First-principles data

* ZnNi2In (space group No. 194): OFR2 unit cell volume 111.4 Å³, number of formula units Z 2, volume per atom 13.92 Å³
* Sc2InAl2N5 (space group No. 12): DFT-PBEsol unit cell volume (20 atoms) 207.1 Å³, volume per atom 10.36 Å³
* NiAs-type PtBi (space group No. 194): DFT-r2SCAN unit cell volume 92.25 Å³, number of atoms in the cell 4
* Mo2IrCo (space group No. 156): MACE-MPA-0 (machine-learned potential) unit cell volume (Z = 1) 56.18 Å³
* SbTe (space group No. 194): DFT (LDA) unit cell volume (Z = 2) 148.3 Å³
* Sc3GaAlN5 (space group R3m): DFT-PBEsol unit cell volume (hexagonal axes) 385.9 Å³, number of formula units Z 3, volume per atom 12.86 Å³
* In4GaAs3Sb2 (space group No. 8): DFT-PBEsol unit cell volume 587.6 Å³, number of formula units Z 2
* Pd2GaS3 (space group No. 8): MACE-MPA-0 (machine-learned potential) unit cell volume 465.2 Å³, number of formula units Z 4
* BaCoPuSe3 (space group Cmcm): r2SCAN+rVV10 unit cell volume 631.7 Å³, number of atoms in the cell 24, volume per atom 26.32 Å³
* wurtz-stannite Cu2CdSiSe4: DFT-r2SCAN unit cell volume (16 atoms) 359.2 Å³
* HfZrPtSe6 (space group No. 156): rev-vdW-DF2 unit cell volume 218.8 Å³, number of formula units Z 1, volume per atom 24.31 Å³
* MnFeHfGe2 (space group I-4m2): PET-OMat-S (machine-learned potential) unit cell volume 151.7 Å³, number of atoms in the cell 10, volume per atom 15.17 Å³
* LiBaNbO4 (space group No. 129): DFT-r2SCAN unit cell volume (Z = 2) 187.2 Å³, volume per atom 13.37 Å³
* (NH4)8(TeBr6)3(TeIBr5) (space group P4mm): HSE06+D3 unit cell volume (68 atoms) 1199 Å³, volume per atom 17.63 Å³
* Sn2TaGeO8 (space group No. 25): SevenNet-l3i5 (machine-learned potential) unit cell volume (12 atoms) 140.4 Å³
* BTaO4 (space group F-43m): WC unit cell volume 442.4 Å³, number of formula units Z 4, volume per atom 18.43 Å³